At the DFT-r2SCAN level, Re₄Os₂Ir in P2₁/m, monoclinic shows a formation energy of -0.16 eV atom⁻¹.
According to DFT-r2SCAN, Ca2BiVO6 in Cmc21 has a convex hull distance ΔE_hull of 0.0 meV per atom, a cohesion energy of 5.52 eV atom⁻¹, a density of 4.93 g cm⁻³ and a DFT+SOC formation energy of -2.660 eV atom⁻¹.
At the DFT-r2SCAN level, high-temperature clinoenstatite (magnesium metasilicate) in C2/c, monoclinic shows a single-crystal elastic constant C44 of 83.2 GPa, a single-crystal elastic constant C55 of 80.6 GPa, a single-crystal elastic constant C66 of 69.3 GPa, a single-crystal elastic constant C15 of 33.6 GPa, a single-crystal elastic constant C25 of 3.0 GPa and a single-crystal elastic constant C35 of -2.0 GPa.
At the r2SCAN shifted to the HSE06 gap level, RbPaTiO5 in C2/c shows a refractive index at 589 nm in a direction 3° from the a axis of 1.88, a refractive index at 589 nm for light polarized nearly perpendicular to the ab plane of 1.93 and an index of refraction for b-polarized light (589 nm) of 1.94.